Within a learned potential, in random cells that it relaxed and DFT didn't, magnesium tin nitride (MgSnN2) (R-3m) (pair: Mg Sn) is found to have an ordering energy from a machine-learning potential, with cells relaxed by the potential rather than by DFT of 61 meV/atom.